Computed values

ordered YAs0.5P0.5 (#123); DFT (LDA); energy relative to the composition-weighted average of YAs and YP in their Fm-3m forms: 9.336 meV/atom